Simulation summary

1. H4PbNCl3 (R3, no. 146): HSE06 hybrid DFT computed direct band gap 3.757 eV
2. Na2AcYS4 (P2/m, no. 10), at 6 gigapascals: HSE06 hybrid DFT computed direct band gap 3.123 eV
3. P4Ta2O11 (P-1, no. 2): r2SCAN meta-GGA computed direct band gap 2.582 eV
4. MgAu2SiSSe3 (Cm, no. 8): HSE12 computed direct band gap 1.749 eV